[r²SCAN+rVV10] tetragonal zirconia(001) with a cobalt sulfarsenide (010) overlayer: work of separation W_sep = 0.853 J m-2, minimum interfacial distance = 2.04 Å, interface dipole Δ = -0.0709 eV
[r²SCAN+rVV10] hexagonal gallium nitride (11-20) with a LaRu2(100) overlayer (remark: this method failed a lab check: work of separation): work of separation W_sep = 2.88 J m-2
[r²SCAN+rVV10] magnesium fluoride (100) with a gallium phosphide (110) overlayer: work of separation W_sep = 0.30 J m-2, minimum interfacial distance = 2.05 Å, interface dipole Δ = -0.29 eV
[r²SCAN+rVV10] aluminum fluoride (10-14) with a scandium(III) telluride (001) overlayer: work of separation W_sep = 0.83 J m-2, minimum interfacial distance = 2.14 Å, interface dipole Δ = -1.47 eV
[r²SCAN+rVV10] lithium antimonide (111) with a Pb2OClF(111) overlayer: work of separation W_sep = 0.94 J m-2, minimum interfacial distance = 1.76 Å, interface dipole Δ = -0.64 eV
[r²SCAN+rVV10] palladium(111)–O-terminated delafossite-type PdCoO2(0001) interface: work of separation W_sep = 2.81 J m-2, effective work of adhesion min(W_sep, 2γ_metal) = 2.81 J m-2, angle of contact = 61 °, equilibrium interface separation d_eq = 2.05 Å
[r²SCAN+rVV10] perovskite calcium stannate (010) with a sodium chloride (100) overlayer: work of separation W_sep = 1.16 J m-2, minimum interfacial distance = 2.30 Å, interface dipole Δ = -0.611 eV
[r²SCAN+rVV10] strontium cyanamide (01-12) with a Cu2SiSe3(010) overlayer: work of separation W_sep = 0.96 J m-2, minimum interfacial distance = 1.86 Å, interface dipole Δ = 3.07 eV